DFT results

tetragonal strontium phosphide in No. 122
functional: r2SCAN+rVV10
unit-cell volume: 2402 Å³
number of atoms in the cell: 80
volume per atom: 30.03 Å³

monoclinic HgZnS2 in No. 8
functional: MACE-MPA-0+D3(BJ) (machine-learned potential)
unit-cell volume: 540.3 Å³
number of formula units Z: 6

ceria (CeO2) in No. 225
functional: MACE-MPA-0 (a learned potential that was trained on PBE), at its own relaxed structure and not DFT's
unit-cell volume (12 atoms): 162.8 Å³
volume per atom: 13.57 Å³

monoclinic Cu2Ta4O11 in No. 15
functional: r2SCAN
unit-cell volume (Z = 4): 833.7 Å³

tetragonal CsBe4P3 in No. 123
functional: r2SCAN
unit-cell volume: 137.1 Å³
number of formula units Z: 1
volume per atom: 17.13 Å³

triclinic KFeH4P4O14 in No. 2
functional: r2SCAN+U+rVV10
unit-cell volume: 269.0 Å³
number of formula units Z: 1

tetragonal RaMn2N2 in No. 139
functional: r2SCAN
unit-cell volume: 152.7 Å³
number of formula units Z: 2

L12 titanium trialuminide in No. 221
functional: MACE-MPA-0 (machine-learned potential)
unit-cell volume: 62.10 Å³
number of formula units Z: 1